Sc3MoCo4 in P4/mmm was studied in PBEsol+DMFT, where its largest instantaneous d-shell magnetic moment equals 1.836 Bohr magnetons.